First-principles data

According to PBE, BaY₂MnO₅ (Immm) (remark: another spin order may be lower) has a magnetic moment per formula unit of 4.13 μB. At the PBE level, CoNiSi (F4̄3m) (remark: another spin order may be lower) shows a magnetic moment per formula unit of 1.35 μB. At the PBEsol level, CoPt₃ (Pm3̄m) shows a magnetic moment per formula unit of 2.74 μB. At the AM05 level, SrFe₇O₁₂ (Im3̄) (remark: another spin order may be lower) shows a magnetic moment per formula unit of 14.11 μB. According to PBEsol, Hf₃C₂O (C2/m) has a magnetic moment per formula unit of 0.00 μB. At the r²SCAN level, CsNaO (P4/nmm) shows a magnetic moment per formula unit of 0.00 μB. According to vdW-DF-cx, C14 TiCr₂ has a magnetic moment per formula unit of 0.00 μB. According to r²SCAN, Na₂CoO₃ (Cmcm) has a magnetic moment per formula unit of 0.00 μB. At the r²SCAN level, ZnAl₂SiO₆ (Imma) shows a magnetic moment per formula unit of 0.00 μB. At the r²SCAN level, CaGeO3 (C2/c) shows a magnetic moment per formula unit of 0.00 μB. At the r²SCAN level, CsCa₂Br₅ (I4/mcm) shows a magnetic moment per formula unit of 0.00 μB. At the r2SCAN+rVV10 level, Tl₃Sn₂Bi₄ (Cccm) shows a magnetic moment per formula unit of 0.00 μB. At the r2SCAN+D4 level, Ti₂Ta₂S₅ (R3m) shows a magnetic moment per formula unit of 0.00 μB. At the r²SCAN level, Os₂Al₂Si (I4/mmm) shows a magnetic moment per formula unit of 0.00 μB. According to r2SCAN+rVV10, Tl2U2SnSe6 (C2/m) has a magnetic moment per formula unit of 0.00 μB. At the r2SCAN+rVV10 level, CsMnCl₃ (P6₃/mmc) shows a magnetic moment per formula unit of 0.00 μB. At the r2SCAN+SOC level, VO₂ (Pa3̄) shows a magnetic moment per formula unit of 1.00 μB. At the LDA level, Cu2MoBr6 (R-3) shows a magnetic moment per formula unit of 2.00 μB. At the r2SCAN+rVV10 level, RbCaF₃ (Pm3̄m) shows a magnetic moment per formula unit of 0.00 μB. At the r2SCAN+SOC level, cubic Laves phase NpRu₂ (remark: doubtful) shows a magnetic moment per formula unit of 2.25 μB. According to PBEsol, Sc₂Ti₂N₃ (C2/m) has a magnetic moment per formula unit of 0.00 μB. At the r²SCAN level, Tb₂HgTl₃ (Cmmm) (remark: 4f moments left out) shows a magnetic moment per formula unit of 0.00 μB. At the TASK level, KMnAs (P4/nmm) (remark: not the ground state) shows a magnetic moment per formula unit of 4.12 μB. According to r²SCAN, Ta₂WMoN₂ (P4mm) has a magnetic moment per formula unit of 0.00 μB. According to HSE06, Cs₂Li₂HfO₄ (Cmce) has a magnetic moment per formula unit of 0.00 μB. According to PBEsol, NbFe₆Si₆ (P6/mmm) (remark: another spin order may be lower) has a magnetic moment per formula unit of 6.96 μB. According to r²SCAN, CoNi (Pmma) has a magnetic moment per formula unit of 2.6 μB. According to r²SCAN, HfFe₃Co₈Ga₄ (R3̄m) has a magnetic moment per formula unit of 16.55 μB. At the r²SCAN level, Ho₅CuBi₃ (P6₃/mcm) (remark: 4f moments left out; the magnetic order is undecided) shows a magnetic moment per formula unit of 0.00 μB. According to rev-vdW-DF2, matlockite-type BaIF (P4/nmm) has a magnetic moment per formula unit of 0.00 μB. At the r2SCAN+U level, Ba₂CuF₆ (Cmce) shows a magnetic moment per formula unit of 1.00 μB. At the r2SCAN+rVV10 level, Y₇OsBr₁₂ (R3̄) shows a magnetic moment per formula unit of 1.0 μB.